Calculated properties

PET-OMat-S (machine-learned potential) predicts that KCoO2 in P4/nmm, #129 (remark: not the ground state) has a volume of the unit cell of 119.0 Å³ and a number of formula units Z of 2.

DFT-LDA gives Al6As5P in Cm, #8 a volume of the unit cell (24 atoms) of 527.4 Å³ and a volume per atom of 21.98 Å³.

SevenNet-l3i5 (machine-learned potential) predicts that LaLuAl2O6 in Fm-3m, #225 has a volume of the unit cell (40 atoms) of 421.2 Å³.

r2SCAN meta-GGA gives Ir3Ni4 in I4/mmm, #139 a volume of the unit cell of 170.2 Å³ and a number of atoms in the cell of 14.

HSE06 hybrid DFT gives LaIrAl3 in I4mm, #107 a volume of the unit cell of 202.3 Å³ and a number of atoms in the cell of 10.

r2SCAN meta-GGA gives B4P3Sb in Amm2, #38 a volume of the unit cell of 210.8 Å³ and a number of formula units Z of 2.

EAM (force field) predicts that TiCoCu in Imma, #74 has a volume of the unit cell of 159.7 Å³ and a number of atoms in the cell of 12.

r2SCAN meta-GGA predicts that NbIn4 in Im-3m, #229 has a volume of the unit cell of 277.7 Å³ and a number of atoms in the cell of 10.